DFT results

Within Meep, on r2SCAN+rVV10, Tb5S7 [C2/m] is found to have an ER of the wire-grid polarizer (WGP) at 193 nm of 29.5 dB and a wire grid polarizer transmission (193 nm) of 27 %.